DFT results

crystal	functional	remark	result
AlSb0.125P0.875/MgTe0.125S0.875 heterojunction grown on GaAs(110)	HSE06 + SOC	this method failed a lab check: barrier for electrons	conduction-band offset (MgTe0.125S0.875 minus AlSb0.125P0.875) 0.411 eV
AlSb/In0.375Ga0.625As0.375Sb0.625 heterojunction grown on InAs(001)	HSE06 + SOC	-	conduction-band offset (In0.375Ga0.625As0.375Sb0.625 minus AlSb) -0.851 eV; valence-band offset (AlSb minus In0.375Ga0.625As0.375Sb0.625) -0.259 eV; computed bandgap of AlSb 1.419 eV; computed bandgap of In0.375Ga0.625As0.375Sb0.625 0.310 eV
In0.3125Al0.6875As0.8125P0.1875/GaAs heterojunction grown on GaAs(001)	HSE06 + SOC	-	conduction-band offset (GaAs minus In0.3125Al0.6875As0.8125P0.1875) -0.178 eV; valence-band offset (In0.3125Al0.6875As0.8125P0.1875 minus GaAs) -0.335 eV; computed bandgap of In0.3125Al0.6875As0.8125P0.1875 1.817 eV; computed bandgap of GaAs 1.304 eV
AlSb0.6875As0.3125/AlSb heterojunction grown on InAs(110)	HSE06 + SOC	-	conduction-band offset (AlSb minus AlSb0.6875As0.3125) 0.055 eV; valence-band offset (AlSb0.6875As0.3125 minus AlSb) -0.175 eV; computed bandgap of AlSb0.6875As0.3125 1.482 eV; computed bandgap of AlSb 1.362 eV
Ge0.65625Si0.34375/Ge0.8125Si0.1875 heterojunction grown on Si0.25Ge0.75(001)	HSE06 + SOC	-	conduction-band offset (Ge0.8125Si0.1875 minus Ge0.65625Si0.34375) 0.168 eV; valence-band offset (Ge0.65625Si0.34375 minus Ge0.8125Si0.1875) -0.121 eV; computed bandgap of Ge0.65625Si0.34375 0.886 eV; computed bandgap of Ge0.8125Si0.1875 0.932 eV
GaSb0.0625As0.9375/AlAs heterojunction grown on AlAs(001)	HSE06 + SOC	-	conduction-band offset (AlAs minus GaSb0.0625As0.9375) 0.179 eV; valence-band offset (GaSb0.0625As0.9375 minus AlAs) 0.696 eV; computed bandgap of GaSb0.0625As0.9375 1.12 eV; computed bandgap of AlAs 1.99 eV
NaNbO3/KNbO3 on NaNbO3(001)	a dielectric-dependent hybrid + SOC	this method failed a lab check: barrier for electrons	conduction-band offset (KNbO3 minus NaNbO3) -0.453 eV
Hg0.5Cd0.5S0.625Se0.3125Te0.0625/InP0.75As0.25 heterojunction grown on InP(110)	HSE06 + SOC	this method failed a lab check: barrier for electrons	conduction-band offset (InP0.75As0.25 minus Hg0.5Cd0.5S0.625Se0.3125Te0.0625) 0.621 eV
β-Al0.75Ga1.25O3/β-Al1.25In0.25Ga0.5O3 on β-Ga2O3(001)	a dielectric-dependent hybrid + SOC	-	conduction-band offset (β-Al1.25In0.25Ga0.5O3 minus β-Al0.75Ga1.25O3) 0.015 eV; computed bandgap of β-Al0.75Ga1.25O3 5.714 eV; computed bandgap of β-Al1.25In0.25Ga0.5O3 5.923 eV
NaNb0.75Ta0.25O3/AgTaO3 heterojunction grown on AgTaO3(001)	a dielectric-dependent hybrid + SOC	this method failed a lab check: barrier for electrons	conduction-band offset (AgTaO3 minus NaNb0.75Ta0.25O3) 0.483 eV
AlSb0.75P0.25/AlAs0.4375P0.3125Sb0.25 heterojunction grown on InP(110)	HSE06 + SOC	-	conduction-band offset (AlAs0.4375P0.3125Sb0.25 minus AlSb0.75P0.25) -0.019 eV; valence-band offset (AlSb0.75P0.25 minus AlAs0.4375P0.3125Sb0.25) 0.340 eV; computed bandgap of AlSb0.75P0.25 1.117 eV; computed bandgap of AlAs0.4375P0.3125Sb0.25 1.438 eV
In0.5625Ga0.4375As/In0.875Al0.125P on InP(110)	HSE06 + SOC	-	conduction-band offset (In0.875Al0.125P minus In0.5625Ga0.4375As) 0.439 eV; valence-band offset (In0.5625Ga0.4375As minus In0.875Al0.125P) 0.490 eV; computed bandgap of In0.5625Ga0.4375As 0.608 eV; computed bandgap of In0.875Al0.125P 1.54 eV
InAs/In0.8125Ga0.1875As0.0625P0.9375 heterojunction grown on InP(001)	HSE06 + SOC	-	conduction-band offset (In0.8125Ga0.1875As0.0625P0.9375 minus InAs) 0.496 eV; valence-band offset (InAs minus In0.8125Ga0.1875As0.0625P0.9375) 0.503 eV; computed bandgap of InAs 0.319 eV; computed bandgap of In0.8125Ga0.1875As0.0625P0.9375 1.32 eV
GaAs/In0.5625Ga0.4375As0.0625P0.9375 on GaAs(001)	HSE06 + SOC	-	conduction-band offset (In0.5625Ga0.4375As0.0625P0.9375 minus GaAs) 0.071 eV; valence-band offset (GaAs minus In0.5625Ga0.4375As0.0625P0.9375) 0.391 eV; computed bandgap of GaAs 1.304 eV; computed bandgap of In0.5625Ga0.4375As0.0625P0.9375 1.766 eV
ZnSe0.0625S0.9375/Mg0.5Zn0.5S heterojunction grown on Mg0.5Zn0.5S(110)	HSE06 + SOC	-	conduction-band offset (Mg0.5Zn0.5S minus ZnSe0.0625S0.9375) 0.300 eV; valence-band offset (ZnSe0.0625S0.9375 minus Mg0.5Zn0.5S) 0.582 eV; computed bandgap of ZnSe0.0625S0.9375 2.999 eV; computed bandgap of Mg0.5Zn0.5S 3.880 eV
Mg0.625Zn0.375S/ZnSe heterojunction grown on Mg0.625Zn0.375S(001)	HSE06 + SOC	-	conduction-band offset (ZnSe minus Mg0.625Zn0.375S) -0.314 eV; valence-band offset (Mg0.625Zn0.375S minus ZnSe) -1.34 eV; computed bandgap of Mg0.625Zn0.375S 3.98 eV; computed bandgap of ZnSe 2.33 eV